DFT results

When Fm-3m LiCl(100) on Fm-3m BaS(100) is calculated with r²SCAN+rVV10, the work of separation is 0.341 J/m², the shortest distance across is 2.43 Å and the interface dipole is 0.377 eV.

We ran HSE06 + spin-orbit coupling on the Ga0.625In0.375As/InP0.9375As0.0625 heterojunction, coherently strained to (110)-oriented Ga0.625In0.375As and found that its electron barrier from the first layer into the second is 0.255 eV, its hole barrier from the first layer into the second is 0.338 eV, its theoretical first layer's gap is 0.751 eV and its theoretical second layer's gap is 1.344 eV.

When monoclinic Ca2 In1 O6 Sb1 [P2₁/c, No. 14] (T = 300 K) is calculated with r²SCAN, the frequency below which heat is carried (50%) is 68 cm-1 and the frequency below which heat is carried (90%) is 221 cm-1.

We ran r²SCAN+rVV10 on orthorhombic Rb₅CmO₄ [Pmmn, No. 59] and found that its volume is 25.0 Å³ per atom.